Calculated properties

| compound | symmetry | functional | worst-axis resistivity scaling figure of merit ρ_0 × λ [×10⁻¹⁶ Ω m²] |
|---|---|---|---|
| AgCu₈Se₆ | R3̄ | DFT-r2SCAN | 46.0 |
| Sb₃Se₄ | C2/m | r2SCAN+rVV10 | 221 |
| Sr₂Cu₃AgSn₄ | P4̄m2 | DFT-r2SCAN | 19.8 |
| Ti₅As₃N | P6₃/mcm | DFT-r2SCAN | 26.4 |
| La₃Cu₂Ag | P3̄m1 | DFT-r2SCAN | 15.0 |
| Ti4CP2 | Pbam | DFT-r2SCAN | 25.3 |
| Y₃CoGa₃Ge₂ | P6̄2m | DFT-r2SCAN | 35.1 |
| Sc₂Zn₅Al | Amm2 | DFT-r2SCAN | 18.8 |